DFT results

Formula & Space group & Theory & Unscreened plasma energy of the conduction electrons [eV] & Minimum principal-axis bare plasma energy ħω_p,min [eV] & ħω of the lowest plasmon [eV] & LSPR quality factor −ε′/ε″ (λ = 633 nm) & Fraction of incident sunlight absorbed by an opaque specimen [%] & Visible light transmittance of a 10 nm film [%] \\
\hline
Y$_3$Pt$_4$Si$_2$ & #12 & r²SCAN & 3.78 & 2.86 & 15.07 & 0.36 & 41 & 38 \\